Simulation summary

Boltzmann equation in r2SCAN gives Al₃CrS₆ (R3) (remark: without scattering by spins) a max-to-min anisotropy ratio of the phonon thermal conductivity at 300 K from r²SCAN BTE calculations of 1.46, a minimum over directions of the lattice thermal conductivity κ_l at 300 K from r2SCAN Boltzmann transport of 5.32 W/m·K, an average lattice thermal conductivity at 300 K from the Boltzmann transport equation with r2SCAN of 6.97 W/m·K and an average lattice thermal conductivity at 300 K for a grain size of 20 nm (r2SCAN) of 3 W/m·K.